Computed values

TaAlBa2O6 in Fm-3m, no. 225 was studied in MACE-MPA-0+D3(BJ) (machine-learned potential), where its unit cell volume equals 511.5 Å³ and its number of formula units Z equals 4.